Computed values

With r²SCAN with HSE06 band edges, we obtain for Al substituting for Zr in Hf7ZrO16 [P1] (under the most favorable growth conditions for the defect) (remark: further charges may be stable) an energy of formation for net charge +1 with the electron chemical potential at the VBM of 1.49 eV, an energy of formation for net charge 0 with the electron chemical potential at the VBM of 2.66 eV and an energy of formation for net charge -1 with the electron chemical potential at the VBM of 3.67 eV.
Calculations on CaLa2S4 [Pnma] with r²SCAN+rVV10 yield an electron effective mass along [010] of 0.40 m0, an electron m* (∥ a) of 0.71 m0 and an electron effective mass along the c axis of 1.4 m0.
Calculations on ZrRh3Ge2 [P63/mmc] with MACE-MPA-0 (machine-learned potential) yield a V/N of 15.4 Å3/atom.
With r²SCAN shifted to the HSE06 gap, we obtain for Sr2C3 [Fdd2] a long-wavelength limit of the optical refractive index n_∞ of 2.52, a high-frequency relative permittivity of 6.34, a RI at 589 nm of 3.04, a birefringence Δn at long wavelengths of 0.636, a birefringence at a wavelength of 589 nm of 1.114 and an energy at which direct absorption first reaches 1 per micrometre of 2.26 eV.